Computed values

r2SCAN predicts that PmScS3 (space group Pnma) has an electron mass (along a) of 1.8 m_e, an electron mass (along c) of 2.0 m_e and an electron mass (along b) of 2.3 m_e.
r²SCAN+rVV10 gives SrMgBiI (space group R-3m) an electron mass (in the ab plane) of 0.26 m_e and an electron mass (along c) of 2.2 m_e.
r2SCAN gives RbCa2IO6 (space group Pnnm, #58) an electron mass (along b) of 0.63 m_e, an electron mass (along a) of 0.70 m_e and an electron mass (along c) of 0.73 m_e.
r2SCAN predicts that CaMn2AsN (space group Cmcm, #63) has an electron mass (along c) of 0.63 m_e, an electron mass (along a) of 0.85 m_e and an electron mass (along b) of 8.3 m_e.
r²SCAN+rVV10 gives Rb3KCaCl6 (space group R-3c, #167) an electron mass (in the ab plane) of 0.47 m_e and an electron mass (along c) of 0.43 m_e.
r²SCAN+rVV10 predicts that K3La3ZrS8 (space group R-3m, #166) has an electron mass (in the ab plane) of 0.65 m_e and an electron mass (along c) of 2.0 m_e.
r²SCAN+rVV10 predicts that K2UNp2S6 (space group C2/m) has an electron mass (along a) of 1.6 m_e, an electron mass (along b) of 2.4 m_e and an electron mass (normal to the ab plane) of 38 m_e.
r²SCAN+rVV10 gives Ba6OSe3S2 (space group C2/m, #12) an electron mass (along b) of 0.36 m_e, an electron mass (along c) of 0.37 m_e and an electron mass (normal to the bc plane) of 0.82 m_e.
r2SCAN gives Li3PbMnO6 (space group P1, #1) an electron mass (at 6° from [01−1]) of 10 m_e and an electron mass (at 13° from [110]) of 29 m_e.
r²SCAN+rVV10 predicts that Nd7S6Cl9 (space group P2/c, #13) has an electron mass (along b) of 1.7 m_e, an electron mass (along c) of 2.4 m_e and an electron mass (normal to the bc plane) of 16 m_e.
r²SCAN+rVV10 predicts that Cs4AgAuBr2 (space group I4/mmm) has an electron mass (in the ab plane) of 0.33 m_e and an electron mass (along c) of 10 m_e.
r²SCAN+rVV10 predicts that Fr2KAt3 (space group P-3m1, #164) has an electron mass (in the ab plane) of 0.28 m_e and an electron mass (along c) of 0.27 m_e.
r2SCAN gives RaSi(PO4)2 (space group C2/m, #12) an electron mass (at 21° from c) of 0.53 m_e and an electron mass (across that direction) of 0.47 m_e.
r²SCAN+rVV10 gives C18F16 (space group P-1) an electron mass (at 5° from a) of 43 m_e.
r2SCAN gives CaCuN (space group C2/c, #15) an electron mass (at 7° from a) of 0.18 m_e, an electron mass (along b) of 0.43 m_e and an electron mass (at 7° from the normal to the ab plane) of 1.8 m_e.
r²SCAN+rVV10 predicts that CsTl2InCl6 (space group R-3, #148) has an electron mass (in the ab plane) of 2.9 m_e and an electron mass (along c) of 6.3 m_e.